Simulation summary

Formula & Space group & Theory & Unit cell volume (12 atoms) [Å³] \\
\hline
HfGeO4 & I-4m2 & PBE & 151.4 \\